ordered Hf0.5Zr0.5O2 (Pc), pair made of C incorporated on the O sublattice and La incorporated on the Zr sublattice, compositionally ordered alloy; DFT (r2SCAN) (remark: the host may rearrange around C_O–La_Zr(+3)); transition level above valence band (+3/+1) 2.01 eV
rhombohedral Y3Ag3SnSe8 (R-3m); r2SCAN+rVV10; states at the Fermi level per eV per atom of its element (Ag 4d) 0.045; states at the Fermi level per eV per atom of its element (Y 4d) 0.012; states at the Fermi level per eV per atom of its element (Sn 5s) 0.018; states at the Fermi level per eV per atom of its element (Sn 5p) 0.001; states at the Fermi level per eV per atom of its element (Se 4p) 0.064
tetragonal CsRbPaO4 (I4mm); hybrid DFT (HSE06); computed band gap 0.6 eV
orthorhombic TaMo5 (Cmmm), at 5 GPa; HSEsol; computed band gap 0.0 eV
SrCaPt2Ga2 (P-3m1); DFT (r2SCAN); interband ε2 (3 eV) 6.0; interband ε2 (5 eV) 4.6
Fm-3m CaF2(110) on P4mm BaTiO3(100), fit 2; r2SCAN+rVV10; work of separation 1.43 J/m²; shortest distance across 2.04 Å; interface dipole -1.26 eV
CsRh(HF2)F4 (P-1); DFT (r2SCAN); energy above hull 15 meV/atom; cohesive energy 3.60 eV/atom; density 4.09 g/cm³
Y3BBi (Pm-3m); r2SCAN+rVV10; reflectance (450 nm) 39 %; reflectance (550 nm) 41 %; reflectance (633 nm) 48 %; reflectance (650 nm) 49 %